Simulation summary

[AMSET without the carriers' screening of phonons (r2SCAN's bands fitted to HSE06's, with spin-orbit coupling)] CaCu2O4 in I41/a: relative contribution of polar optical phonons to electron scattering in the pure crystal at 600 K = 96 %, ratio of the maximum n-type power factor along the best axis to the worst-axis power factor at the same carrier concentration (AMSET, 600 K) = 1.1, n-type PF_max at 600 K (AMSET, best axis) = 9.1 μW/(cm K²), σ (AMSET, n_e = 10¹⁹ cm⁻³, T = 600 K) = 10 S/cm, AMSET-calculated mobility at 600 K for an electron concentration of 10¹⁹ cm⁻³ = 6 cm²/Vs